According to r2SCAN+U, monoclinic NbCe$_2$KO$_6$ (C2/m, #12) has a net moment of 0.00 μB/formula unit.
At the DFT (r2SCAN) level, hexagonal Cd$_2$Y (P6/mmm, #191) (remark: the magnetic order is undecided) shows a total spin moment per formula unit of 0.14 μB.
At the DFT (PBE) level, cubic AlFe$_3$Si (Pm-3m, #221) (remark: another spin order may be lower) shows a total magnetic moment of 4.92 μB/formula unit.
According to hybrid DFT (HSE06), Ti8Sn15MoO48 (Cmm2) (remark: the magnetic order is undecided) has a total magnetization of 2.00 μB per formula unit.
According to DFT (r2SCAN), orthorhombic Sn$_2$GaY$_3$ (Pnma, #62) has a magnetic moment per formula unit of 0.35 μB.
According to DFT (r2SCAN), LiSm2IrO6 (P21/c) (remark: 4f moments left out) has a net magnetic moment of 0.00 μB per formula unit.
At the DFT (r2SCAN) level, costibite cobalt sulfoantimonide (Pmn2$_1$, #31) shows a net magnetic moment of 0.00 μB per formula unit.
According to r2SCAN+U, tetragonal RhCrSbO$_6$ (P4$_2$nm, #102) has a net magnetic moment per f.u. of 2.00 μB.